Calculated properties

| Formula | Symmetry | Case | Functional | B–host binding energy for a single guest atom [eV] | Volume change on inserting one B atom [Å³] | Δμ_tot of the cell upon incorporation of a single B atom [μ_B] |
|---|---|---|---|---|---|---|
| Zr₂Ta₂C₃ | C2/m | B interstitial defect (Bᵢ) | r²SCAN | 0.48 | 2.0 | 0.00 |